Calculated properties

Ti2TaMo [Immm] was studied in r2SCAN meta-GGA, where its energy above hull (E_hull) equals 18 meV/atom, its energy of cohesion equals 5.82 eV atom⁻¹, its electronic density of states at the Fermi level N(E_F) equals 1.10 per eV per atom, its band-structure Sommerfeld coefficient γ_band equals 10.40 mJ/(mol K²), its D_calc equals 9.23 g/cm3 and its formation energy with SOC equals -0.086 eV atom⁻¹.
V2Se3 [C2/c] was studied in r2SCAN meta-GGA, where its energy above hull (E_hull) equals 23 meV/atom, its energy of cohesion equals 4.37 eV atom⁻¹, its electronic density of states at the Fermi level N(E_F) equals 0.25 per eV per atom, its band-structure Sommerfeld coefficient γ_band equals 2.95 mJ/(mol K²) and its D_calc equals 5.52 g/cm3.
Within r2SCAN meta-GGA, Sr4In3Si [#25] is found to have an energy above hull (E_hull) of 27 meV/atom, an energy of cohesion of 2.91 eV atom⁻¹, an electronic density of states at the Fermi level N(E_F) of 0.27 per eV per atom, a band-structure Sommerfeld coefficient γ_band of 5.20 mJ/(mol K²) and a D_calc of 4.41 g/cm3.
Pd4Sn [#43] was studied in r2SCAN meta-GGA, where its energy above hull (E_hull) equals 57 meV/atom, its energy of cohesion equals 4.29 eV atom⁻¹, its electronic density of states at the Fermi level N(E_F) equals 0.45 per eV per atom, its band-structure Sommerfeld coefficient γ_band equals 5.25 mJ/(mol K²), its D_calc equals 11.29 g/cm3 and its formation energy with SOC equals -0.350 eV atom⁻¹.
Within r2SCAN meta-GGA, Cu2V6O15 [#2] is found to have an energy above hull (E_hull) of 0.0 meV/atom, an energy of cohesion of 5.70 eV atom⁻¹, an electronic density of states at the Fermi level N(E_F) of 0.16 per eV per atom, a band-structure Sommerfeld coefficient γ_band of 8.5 mJ/(mol K²) and a D_calc of 4.20 g/cm3.
Within r2SCAN meta-GGA, LaPd2P [#63] is found to have an energy above hull (E_hull) of 122 meV/atom, an energy of cohesion of 4.91 eV atom⁻¹, an electronic density of states at the Fermi level N(E_F) of 0.66 per eV per atom, a band-structure Sommerfeld coefficient γ_band of 6.24 mJ/(mol K²) and a D_calc of 8.08 g/cm3.
Mg5CuAg4 [#123] was studied in r2SCAN meta-GGA, where its energy above hull (E_hull) equals 14 meV/atom, its energy of cohesion equals 2.57 eV atom⁻¹, its electronic density of states at the Fermi level N(E_F) equals 0.27 per eV per atom, its band-structure Sommerfeld coefficient γ_band equals 6.4 mJ/(mol K²) and its D_calc equals 5.87 g/cm3.
Within r2SCAN meta-GGA, Nb2RuPt [P4/mmm] is found to have an energy above hull (E_hull) of 41 meV/atom, an energy of cohesion of 6.68 eV atom⁻¹, an electronic density of states at the Fermi level N(E_F) of 0.79 per eV per atom, a band-structure Sommerfeld coefficient γ_band of 7.48 mJ/(mol K²), a D_calc of 12.56 g/cm3 and a formation energy with SOC of -0.469 eV atom⁻¹.
NiPt2 [#62] was studied in r2SCAN meta-GGA, where its energy above hull (E_hull) equals 23 meV/atom, its energy of cohesion equals 5.44 eV atom⁻¹, its electronic density of states at the Fermi level N(E_F) equals 0.89 per eV per atom, its band-structure Sommerfeld coefficient γ_band equals 6.30 mJ/(mol K²), its D_calc equals 17.74 g/cm3 and its formation energy with SOC equals -0.090 eV atom⁻¹.
Within r2SCAN meta-GGA, Zr2Fe3Sn [P63/mmc] is found to have an energy above hull (E_hull) of 75 meV/atom, an energy of cohesion of 5.02 eV atom⁻¹, an electronic density of states at the Fermi level N(E_F) of 0.50 per eV per atom, a band-structure Sommerfeld coefficient γ_band of 7.14 mJ/(mol K²), a D_calc of 7.86 g/cm3 and a formation energy with SOC of -0.251 eV atom⁻¹.
Within r2SCAN meta-GGA, Y5TiP6 [#12] is found to have an energy above hull (E_hull) of 73 meV/atom, an energy of cohesion of 5.51 eV atom⁻¹, an electronic density of states at the Fermi level N(E_F) of 0.22 per eV per atom, a band-structure Sommerfeld coefficient γ_band of 6.1 mJ/(mol K²) and a D_calc of 4.37 g/cm3.
ScMo2Fe9 [#166] was studied in r2SCAN meta-GGA, where its energy above hull (E_hull) equals 127 meV/atom, its energy of cohesion equals 4.69 eV atom⁻¹, its electronic density of states at the Fermi level N(E_F) equals 0.63 per eV per atom, its band-structure Sommerfeld coefficient γ_band equals 17.8 mJ/(mol K²) and its D_calc equals 7.73 g/cm3.